Simulation summary

Formula  Space group  Functional  Result
Ni$_{3}$Sc$_{4}$  C2/m  r2SCAN  mean net atomic charge of Sc from Bader analysis 1.38 e; mean net atomic charge of Ni from Bader analysis -1.84 e
C$_{2}$SV$_{4}$Zn  P-6m2  r2SCAN  mean net atomic charge of V from Bader analysis 1.32 e; mean net atomic charge of Zn from Bader analysis -0.53 e; mean net atomic charge of C from Bader analysis -1.80 e; mean net atomic charge of S from Bader analysis -1.15 e
Sr2Au6InAl  C2/m  r2SCAN  mean net atomic charge of Sr from Bader analysis 1.50 e; mean net atomic charge of Au from Bader analysis -0.89 e; mean net atomic charge of In from Bader analysis 0.46 e; mean net atomic charge of Al from Bader analysis 1.88 e
SrCaMnNbO6  I-4m2  r2SCAN+U  mean net atomic charge of Sr from Bader analysis 1.64 e; mean net atomic charge of Ca from Bader analysis 1.66 e; mean net atomic charge of Mn from Bader analysis 1.88 e; mean net atomic charge of Nb from Bader analysis 2.84 e; mean net atomic charge of O from Bader analysis -1.34 e